Calculated properties

GdP [Fm-3m, no. 225]; SevenNet-0 (machine-learned potential); unit cell volume: 187.7 Å³; number of atoms in the cell: 8; volume per atom: 23.47 Å³
ordered MgMo0.5W0.5Se4 [P2, no. 3]; AM05; conventional cell volume (12 atoms): 279.5 Å³
LaVS4 [P1, no. 1]; r²SCAN+rVV10; cell volume V (Z = 4): 497.3 Å³
BiP [P-6m2, no. 187]; MACE-MPA-0 (machine-learned potential); unit cell volume (2 atoms): 50.39 Å³; volume per atom: 25.19 Å³
ordered Rb0.5K0.5InO [Cm, no. 8]; r²SCAN; volume of the unit cell: 289.0 Å³; number of atoms in the cell: 12
wurtz-stannite Ag2CdSiS4; r²SCAN+rVV10; volume of the conventional unit cell (Z = 2): 350.1 Å³; volume per atom: 21.88 Å³
Pb2NiWO6 [I4/m, no. 87]; MACE-MPA-0 (machine-learned potential); unit cell volume (20 atoms): 262.1 Å³
UPdAs2 [P4/nmm, no. 129]; GGA-PBEsol; volume of the conventional unit cell (Z = 2): 145.0 Å³; volume per atom: 18.13 Å³
Hf2ZrGa3 [Cmmm, no. 65]; optB88-vdW; unit cell volume: 221.4 Å³; number of atoms in the cell: 12
CdZn5Se3Te3 [P3m1, no. 156]; r²SCAN+rVV10; cell volume: 314.3 Å³; number of formula units Z: 1
Li2MoO3 [C2/m, no. 12]; r²SCAN+U; cell volume V: 224.4 Å³; number of atoms in the cell: 24
Hf8Ni3Ge [P422, no. 89]; MACE-MPA-0 (machine-learned potential); cell volume (12 atoms): 221.7 Å³